When Mn1 Se4 Sn1 (P2/m) is calculated with r2SCAN+rVV10, the unit cell volume is 144.8 Å³ and the number of atoms in the cell is 6. We ran LAK on rock-salt ZrN and found that its unit cell volume (8 atoms) is 98.87 Å³. We ran SevenNet-0 (machine-learned potential) on Pb3 Sr1 (Pm-3m) and found that its unit cell volume (4 atoms) is 128.1 Å³. When Ga1 N1 Ni1 V2 (P4/mmm) is calculated with BLYP, the unit cell volume (5 atoms) is 61.65 Å³ and the volume per atom is 12.33 Å³.